First-principles data

We ran Boltzmann equation in r2SCAN+rVV10 on Ag2TeS3 (space group Cc) and found that its mean phonon Γ/ω (r2SCAN+vdW, 300 K) is 8.5 %.